DFT results

Er$_{3}$NiAl$_{3}$Ge$_{2}$ (space group P-62m) was studied in r2SCAN, where its heat capacity at constant volume (50 K) equals 58.5 J/(mol K), its heat capacity at constant volume (100 K) equals 137.7 J/(mol K), its heat capacity at constant volume (200 K) equals 194.4 J/(mol K), its heat capacity at constant volume (298 K) equals 209.7 J/(mol K), its heat capacity at constant volume (600 K) equals 220.5 J/(mol K) and its heat capacity at constant volume (1000 K) equals 223.2 J/(mol K).
Sr2SiTe2Se2 (space group P21/m) was studied in r²SCAN+rVV10, where its heat capacity at constant volume (50 K) equals 83.3 J/(mol K), its heat capacity at constant volume (100 K) equals 128.1 J/(mol K), its heat capacity at constant volume (200 K) equals 156.1 J/(mol K), its heat capacity at constant volume (298 K) equals 165.2 J/(mol K), its heat capacity at constant volume (600 K) equals 172.2 J/(mol K) and its heat capacity at constant volume (1000 K) equals 173.6 J/(mol K).